Simulation summary

At the PBEsol level, K4ZnAsP [R3m, No. 160] shows a volume of the unit cell (hexagonal axes, Z = 3) of 724.4 Å³.
At the HSE06 level, Cs2InH4F [P4/mmm] shows a volume of the unit cell (Z = 1) of 185.9 Å³.
At the r²SCAN+rVV10 level, Cs2CuPdCl6 [I4/mmm, No. 139] shows a volume of the unit cell (20 atoms) of 491.4 Å³ and a volume per atom of 24.57 Å³.
At the PBEsol level, Ag2MgSiSeTe3 [Cm, No. 8] shows a volume of the unit cell of 461.9 Å³ and a number of formula units Z of 2.
According to PBEsol, Sr6Ge3N4 [Ccce] has a volume of the unit cell of 1208 Å³, a number of atoms in the cell of 52 and a volume per atom of 23.23 Å³.
According to r2SCAN, La6NiRuIn2 [R-3] has a volume of the unit cell (hexagonal axes) of 954.0 Å³ and a number of atoms in the cell of 30.
According to PET-OMAD-S (machine-learned potential), Pb6SSe3Te2 [P3m1, No. 156] has a volume of the unit cell (12 atoms) of 354.5 Å³.
At the r2SCAN level, LaAu2GaSi [P4/nmm, No. 129] shows a volume of the unit cell of 201.5 Å³ and a number of atoms in the cell of 10.
According to AM05, Ga2AlTe4 [I-42m] has a volume of the unit cell (Z = 2) of 445.7 Å³ and a volume per atom of 31.84 Å³.
According to WC, ScGaO3 [P63/mmc, No. 194] has a volume of the unit cell of 111.9 Å³ and a number of atoms in the cell of 10.
At the r²SCAN0 level, Y3GaO6 [Cmc21, No. 36] shows a volume of the unit cell of 523.2 Å³ and a number of atoms in the cell of 40.
At the r2SCAN level, Tl2Ag2HgZn3As4Se12 [P1, No. 1] shows a volume of the unit cell of 637.9 Å³ and a number of formula units Z of 1.